La5Si3N (space group I4/mcm) was studied in r²SCAN, where its elastic shear modulus equals 29.2 GPa, its tensile modulus equals 74.2 GPa, its Poisson ratio (ν) equals 0.27, its density ρ equals 5.52 g/cc, its bulk modulus equals 54.5 GPa and its AU equals 0.24. Within r²SCAN, Y3Pd2Zn7 (space group R-3m) is found to have an elastic shear modulus of 35.2 GPa, a tensile modulus of 93.6 GPa, a Poisson ratio (ν) of 0.33, a density ρ of 7.26 g/cc, a bulk modulus of 90.8 GPa and an AU of 0.13. SrAuIn (space group Pnma) was studied in r²SCAN+rVV10, where its elastic shear modulus equals 22 GPa and its tensile modulus equals 60 GPa. K2Be(SeO4)2·2H2O (space group P2_1/c) was studied in r²SCAN, where its elastic shear modulus equals 13.2 GPa, its tensile modulus equals 34.0 GPa, its Poisson ratio (ν) equals 0.28, its density ρ equals 2.69 g/cc, its bulk modulus equals 26.0 GPa and its AU equals 0.81. Rb2SrZn2O4 (space group C2/m) was studied in r²SCAN, where its elastic shear modulus equals 24 GPa and its tensile modulus equals 63 GPa. Sc2BiS (space group R-3m) was studied in r²SCAN, where its elastic shear modulus equals 48.1 GPa, its tensile modulus equals 120 GPa, its Poisson ratio (ν) equals 0.25, its density ρ equals 6.26 g/cc, its bulk modulus equals 80.0 GPa and its AU equals 0.63. Within r²SCAN, HfAg2Zn (space group Fm-3m) is found to have an elastic shear modulus of 24.6 GPa, a tensile modulus of 69.3 GPa, a Poisson ratio (ν) of 0.41, a density ρ of 11 g/cc, a bulk modulus of 127 GPa and an AU of 17. Within r²SCAN, InTaF6 (space group P2/c) is found to have an elastic shear modulus of 6 GPa and a tensile modulus of 15 GPa. Within r²SCAN, CoPd5Ge3 (space group R3m) is found to have an elastic shear modulus of 48 GPa and a tensile modulus of 130 GPa. Within r²SCAN, NaTmF4 (space group P3) is found to have an elastic shear modulus of 50 GPa and a tensile modulus of 127 GPa. Within r²SCAN, Sc3Hf2Al3 (space group Immm) is found to have an elastic shear modulus of 42.5 GPa, a tensile modulus of 110 GPa, a Poisson ratio (ν) of 0.29, a density ρ of 5.88 g/cc, a bulk modulus of 89.0 GPa and an AU of 6.2. Within r²SCAN, SrHfTiIr2 (space group I-4m2) is found to have an elastic shear modulus of 26.0 GPa, a tensile modulus of 72.8 GPa, a Poisson ratio (ν) of 0.40, a density ρ of 10.8 g/cc, a bulk modulus of 122 GPa and an AU of 2.5. Ta6PtSn (space group Pm-3) was studied in r²SCAN, where its elastic shear modulus equals 81.5 GPa, its tensile modulus equals 217 GPa, its Poisson ratio (ν) equals 0.33, its density ρ equals 16.3 g/cc, its bulk modulus equals 212 GPa and its AU equals 0.69. nickel orthotitanate (space group Fd-3m) was studied in r²SCAN+U+rVV10, where its elastic shear modulus equals 74 GPa and its tensile modulus equals 198 GPa. CaMgSn (space group Pnma) was studied in r²SCAN, where its elastic shear modulus equals 34.2 GPa, its tensile modulus equals 81.6 GPa, its Poisson ratio (ν) equals 0.19, its density ρ equals 3.76 g/cc, its bulk modulus equals 44.1 GPa and its AU equals 0.11. Ba3CrO5 (space group I4/mcm) was studied in r²SCAN+U, where its elastic shear modulus equals 38.5 GPa, its tensile modulus equals 99.1 GPa, its Poisson ratio (ν) equals 0.29, its density ρ equals 5.81 g/cc, its bulk modulus equals 77.2 GPa and its AU equals 0.34. Ti2Co2Sn (space group R-3m) was studied in r²SCAN, where its elastic shear modulus equals 75.4 GPa, its tensile modulus equals 191 GPa, its Poisson ratio (ν) equals 0.27, its density ρ equals 7.60 g/cc, its bulk modulus equals 136 GPa and its AU equals 0.68. MnTi3(PO4)6 (space group R3) was studied in r²SCAN+U, where its elastic shear modulus equals 41.6 GPa, its tensile modulus equals 97.9 GPa, its density ρ equals 2.87 g/cc and its bulk modulus equals 50.1 GPa. Within r²SCAN, Ni5Ge2 (space group P6_3cm) is found to have an elastic shear modulus of 49 GPa and a tensile modulus of 136 GPa. SmMgTl (space group P-62m) was studied in r²SCAN, where its elastic shear modulus equals 41.9 GPa, its tensile modulus equals 101 GPa, its Poisson ratio (ν) equals 0.21, its density ρ equals 7.98 g/cc, its bulk modulus equals 57.7 GPa and its AU equals 0.29. Within r²SCAN, Ru2WGa (space group P4/mmm) is found to have an elastic shear modulus of 118 GPa, a tensile modulus of 309 GPa, a Poisson ratio (ν) of 0.31, a density ρ of 13.5 g/cc, a bulk modulus of 276 GPa and an AU of 0.82. yttrium ruthenate pyrochlore was studied in r²SCAN, where its elastic shear modulus equals 96.5 GPa, its tensile modulus equals 251 GPa, its Poisson ratio (ν) equals 0.30, its density ρ equals 6.25 g/cc, its bulk modulus equals 208 GPa and its AU equals 0.01. Within r²SCAN, Rb2BaPt2(CN)8 (space group P4/mmm) is found to have an elastic shear modulus of 8.3 GPa, a tensile modulus of 22.3 GPa, a Poisson ratio (ν) of 0.34, a density ρ of 3.53 g/cc, a bulk modulus of 19.7 GPa and an AU of 2.8. Within r²SCAN+D4, Sb4Se3 (space group R-3m) is found to have an elastic shear modulus of 19 GPa and a tensile modulus of 48 GPa.